[PET-OMat-S (machine-learned potential)] hexagonal Sc5Si3 [P63/mcm]: unit cell volume (16 atoms) = 314.4 Å³
[r²SCAN+D4] trigonal ZrSeS [P3m1]: unit cell volume = 73.89 Å³, number of atoms in the cell = 3, volume per atom = 24.63 Å³
[GGA-PBEsol] CsCl-type ZnAg: unit cell volume (2 atoms) = 30.26 Å³
[PET-OMAD-S (machine-learned potential)] double perovskite Cs2AgInBr6 [Fm-3m]: unit cell volume (Z = 4) = 1301 Å³
[mBEEF] corundum-type V2O3 [R-3c]: unit cell volume (hexagonal axes, 30 atoms) = 304.1 Å³
[MACE-MPA-0 (machine-learned potential)] MgSnCdZnO4 [Pmmm]: unit cell volume = 102.1 Å³, number of atoms in the cell = 8
[GGA-PBEsol] orthorhombic CoAuB2 [Amm2]: unit cell volume = 78.77 Å³, number of atoms in the cell = 8
[rev-vdW-DF2] trigonal W3VS7Se [P3m1]: unit cell volume = 216.6 Å³, number of atoms in the cell = 12
[r²SCAN+rVV10] monoclinic SbAs3Te6 [P21/m]: unit cell volume = 626.0 Å³, number of atoms in the cell = 20, volume per atom = 31.30 Å³
[r²SCAN] monoclinic Na2FeCrS4 [P2/c]: unit cell volume = 289.0 Å³, number of atoms in the cell = 16, volume per atom = 18.06 Å³
[r²SCAN] Ru2Os10B15 [Cmcm]: unit cell volume (108 atoms) = 1063 Å³, volume per atom = 9.840 Å³
[r²SCAN+SOC] cubic TiV4W [F-43m]: unit cell volume = 342.4 Å³, number of formula units Z = 4, volume per atom = 14.27 Å³
[r²SCAN] triclinic La13Ga2 [P-1]: unit cell volume (Z = 1) = 521.9 Å³, volume per atom = 34.79 Å³
[r²SCAN] monoclinic La8RuZn2 [C2/m]: unit cell volume (22 atoms) = 680.9 Å³, volume per atom = 30.95 Å³
[r²SCAN+rVV10] monoclinic CsCuI4 [Cm]: unit cell volume (Z = 2) = 506.3 Å³
[LDA] tetragonal MgSc2Ni [P4/mmm]: unit cell volume = 73.30 Å³, number of atoms in the cell = 4
[GGA-PBEsol] tetragonal NbMo2Pt [P42/mmc]: unit cell volume (8 atoms) = 126.0 Å³
[r²SCAN] orthorhombic RhSn3 [Cmce]: unit cell volume = 700.5 Å³, number of atoms in the cell = 32, volume per atom = 21.89 Å³
[GGA-PBEsol] monoclinic Ga2BAlN3P [Pm]: unit cell volume = 91.36 Å³, number of formula units Z = 1
[LDA] tetragonal AuPd2 [I4/mmm]: unit cell volume = 90.37 Å³, number of atoms in the cell = 6
[GGA-PBEsol] rhombohedral SrMg2Rh [R3m]: unit cell volume (hexagonal axes) = 301.4 Å³, number of atoms in the cell = 12, volume per atom = 25.12 Å³
[HSE] monoclinic Be2CuScTe4 [C2]: unit cell volume (Z = 2) = 421.9 Å³, volume per atom = 26.37 Å³
[PET-OMAD-S (machine-learned potential)] PNO [I212121]: unit cell volume (Z = 4) = 152.0 Å³, volume per atom = 12.67 Å³
[r²SCAN] orthorhombic NiSi2P3 [Cmc21]: unit cell volume = 412.6 Å³, number of formula units Z = 4